Calculated properties

GeAsSe in No. 52, +4.5% uniaxial strain parallel to [100]; TPSSh; computed band gap 1.99 eV
Ti3Nb3Si2 in R32; r²SCAN; permittivity at 633 nm (ε1) -0.62; permittivity at 633 nm (ε2) 26
Hg$_{3}$LiCs$_{2}$F$_{12}$ in No. 148; r²SCAN; energy above hull 0.0 meV/atom; cohesive energy 2.76 eV/atom; density 5.91 g/cm³; formation energy with spin-orbit coupling -1.943 eV/atom
MoMn$_{2}$Sr$_{3}$O$_{9}$ in No. 164; r²SCAN; Curie temperature 323 K; mean field temperature 666 K; Curie Weiss temperature 666 K; magnon bandwidth 177 meV
Al$_{3}$Pt$_{4}$MgCa$_{2}$ in No. 115; TPSS (remark: doubtful: it includes the strain energy of another functional's geometry); energy of formation -0.88 eV/atom
Pd$_{4}$Rh in No. 166, neutral Pd vacancy (next to 12 Pd), 35-atom simulation cell, Pd-rich chemical potentials; BEEF-vdW (remark: doubtful: it includes the strain energy of another functional's geometry); defect formation energy 0.90 eV
AlGa$_{2}$IrGd$_{3}$Ge$_{2}$ in No. 38; r²SCAN; sizes of spin moments (with spin-orbit coupling, Gd) 7.05 μB
ordered WSe$_{1.5}$S$_{0.5}$ in No. 187; HSE06 + SOC; undoped conductivity over relaxation time (a, 600 K) 0.0055 ×10¹⁸ per Ω m s; undoped conductivity over relaxation time (a, 900 K) 0.11 ×10¹⁸ per Ω m s
Y$_{3}$Se$_{4}$O$_{12}$F in No. 173; r²SCAN; electrons per atom (filled shells, Y 4d) 1.1; band centre from the valence band top (filled shells, Y 4d) -3.11 eV; electrons per atom (filled shells, Se 4p) 2.1; band centre from the valence band top (filled shells, Se 4p) -4.34 eV; electrons per atom (filled shells, O 2p) 4.9; band centre from the valence band top (filled shells, O 2p) -2.18 eV
Eu2FeH6 in Fm-3m; r²SCAN; vibrational free energy (50 K) 140 meV/atom; vibrational free energy (100 K) 138 meV/atom; vibrational free energy (200 K) 130 meV/atom; vibrational free energy (298 K) 117 meV/atom; vibrational free energy (600 K) 53 meV/atom; vibrational free energy (1000 K) -74 meV/atom
LuPO$_{4}$(100)/InAs(110) stack; r²SCAN+rVV10; work of separation 0.82 J/m²; shortest distance across 2.27 Å; interface dipole 0.02 eV
Ca2Al2O5 in Ima2; r²SCAN; thermal expansion at 300 K (a) 22.0 ppm/K; thermal expansion at 300 K (b) 0.7 ppm/K; thermal expansion at 300 K (c) 6.3 ppm/K
Al$_{2}$LaC$_{2}$ in No. 164; r²SCAN; elastic constant (C11) 280 GPa; elastic constant (C12) 55.3 GPa; elastic constant (C13) 80.3 GPa; elastic constant (C33) 285 GPa; elastic constant (C44) 133 GPa; elastic constant (C14) -5.5 GPa
AlNiV$_{2}$ in No. 123; r²SCAN; interband ε2 (3 eV) 19; interband ε2 (5 eV) 9.3
sodium bromate in No. 198; LDA; longitudinal speed of sound 4.43 km/s; transverse speed of sound 2.50 km/s; Debye temperature 346 K; vs lab value: longitudinal speed of sound = 3.945 km/s (cubic, single crystal, 300 K, Hill average of single-crystal constants, adiabatic, ultrasonic pulse), transverse speed of sound = 2.235 km/s (cubic, single crystal, 298 K, Hill average of single-crystal constants, adiabatic, ultrasonic pulse), Debye temperature = 247 K
K2HOCl in P21/m, +2% uniaxial strain along [001], other dimensions held; HSE06+BSE; binding energy of the lowest direct exciton 1.333 eV; energy of the lowest bright exciton 4.104 eV; refractive index at 589 nm with excitons 1.679